At the DFT-r2SCAN level, MgAgP2O7 in C2 shows a computed smallest direct gap of 0.92 eV.
According to DFT-HSE06, MoF3 in R-3c has a computed smallest direct gap of 4.11 eV.
At the DFT-HSE06 level, RbNaCrO4 in P31c shows a computed smallest direct gap of 4.68 eV.
According to DFT-HSE06, Ba4TiIr2O12 in R-3m has a computed smallest direct gap of 1.88 eV.
According to DFT-HSE06, Bi2Au3Rb3 in R-3m has a computed smallest direct gap of 1.63 eV, a computed Eg^SOC of 1.17 eV and a computed SOC-corrected minimum direct gap of 1.36 eV.
According to DFT-HSE06, Mg3LaAs3 in R-3 has a computed smallest direct gap of 2.13 eV and a computed Eg^SOC of 1.57 eV.
At the DFT-HSE06 level, Zn2NaK3Ge2 in Pm shows a computed smallest direct gap of 0.99 eV and a computed Eg^SOC of 0.56 eV.
At the DFT-HSE06 level, P2O5 in Fdd2 shows a computed smallest direct gap of 7.63 eV.
According to DFT-HSE06, NbTiCoO6 in P4_2nm has a computed smallest direct gap of 2.64 eV and a computed Eg^SOC of 2.64 eV.
According to DFT-HSE06, Mn4Cs3P12O36 in Cm has a computed smallest direct gap of 1.53 eV.
At the DFT-HSE06 level, AgAl2O7B2 in C2 shows a computed smallest direct gap of 1.84 eV.
At the DFT-HSE06 level, Ag2BaSiTe2S2 in C2 shows a computed smallest direct gap of 1.52 eV, a computed Eg^SOC of 1.51 eV and a computed SOC-corrected minimum direct gap of 1.51 eV.
At the DFT-HSE06 level, HfC2N4 in Pbcn shows a computed smallest direct gap of 3.86 eV.
At the HSE06+D3 level, Mg4As2Te in R-3m shows a computed smallest direct gap of 2.33 eV, a computed Eg^SOC of 1.30 eV, a crystallographic density Dx of 4.17 g/cm³ and an E_compound − E_competing phases of 5 meV atom⁻¹.
At the DFT-HSE06 level, BaNiN3 in C2/m shows a computed smallest direct gap of 1.86 eV and a computed Eg^SOC of 1.67 eV.
According to DFT-HSE06, NdP3O9 in C222_1 (remark: 4f levels left out) has a computed smallest direct gap of 7.55 eV.
At the DFT-HSE06 level, strontium sulfoapatite (Sr10P6O24S) shows a computed smallest direct gap of 4.71 eV and a computed Eg^SOC of 4.70 eV.
According to HSEsol, GdNO5H2 in P2_1 has a computed smallest direct gap of 5.73 eV.
At the DFT-r2SCAN level, PtNaRbH6 in P312 shows a computed smallest direct gap of 4.77 eV and a computed Eg^SOC of 4.20 eV.
According to DFT-HSE06, β-VTeO4 has a computed smallest direct gap of 3.54 eV.
According to DFT-r2SCAN, Y5Mo2O12 in C2/m has a computed smallest direct gap of 0.47 eV.
At the DFT-HSE06 level, HgH2SCl2 in Cmc2_1 shows a computed smallest direct gap of 3.82 eV, a computed Eg^SOC of 3.57 eV and a computed SOC-corrected minimum direct gap of 3.78 eV.
At the r2SCAN+rVV10 level, ZrCaNa2Se4 in P2/m shows a computed smallest direct gap of 0.96 eV.
According to DFT-HSE06, Al4Na3KGe4O16 in P2_1 has a computed smallest direct gap of 5.77 eV and a computed Eg^SOC of 5.77 eV.